DFT results

Q: What does r2SCAN give for trigonal Zn3S2Te (#156) (-0.5% biaxial strain in the (0001) plane)?
A: The calculated minimum vertical band gap is 0.739 eV.

Q: What does BLYP give for the (010) face of orthorhombic Sn2SrTe3 (#71) (9.6 Å film)?
A: The calculated minimum vertical band gap is 0.949 eV.

Q: What does GW (G₀W₀@r²SCAN) give for Sc2GaAlN4 (P2/m) (+1% uniaxial strain along [100])?
A: The calculated minimum vertical band gap is 2.392 eV.

Q: What does r2SCAN give for trigonal ordered Ba0.5Sr0.5O (#164)?
A: The calculated minimum vertical band gap is 3.240 eV.

Task: estimate the r2SCAN result for trigonal Mo2InCsO8 (#164).
Answer: calculated minimum vertical band gap 4.667 eV

Q: What does HSE06 give for rhombohedral InKF3 (#146)?
A: The calculated minimum vertical band gap is 4.652 eV and the directional harmonic mean hole mass ⟨1/mh*⟩⁻¹ is 2.398 m_0.

Task: estimate the PBEsol result for monoclinic Cu3TlS2 (#12).
Answer: calculated minimum vertical band gap 0.501 eV

Task: estimate the r²SCAN+D4 result for rhombohedral AlGaZn3O6 (#160).
Answer: calculated minimum vertical band gap 1.922 eV

Task: estimate the HSE06 result for N-Nb2O5 (C2/m) (-1.2% biaxial strain in the (001) plane).
Answer: calculated minimum vertical band gap 3.674 eV, E(ε) − E(0) 5.459 meV per atom and mean in-plane stress (negative in compression) -5.251 GPa
When unstrained Nb2O5 (orthorhombic, Pbam) is measured, the band gap is 3.5 eV.

Task: estimate the HSE12s result for tetragonal Al2SrS4 (#97) (on the lattice of BaAl2S4).
Answer: calculated minimum vertical band gap 4.893 eV

Task: estimate the HSE06 result for trigonal GaNaS2 (#164).
Answer: calculated minimum vertical band gap 2.981 eV and directional harmonic mean hole mass ⟨1/mh*⟩⁻¹ 0.550 m_0

Q: What does HSEsol give for Ag3P11 (Cm)?
A: The calculated minimum vertical band gap is 1.858 eV.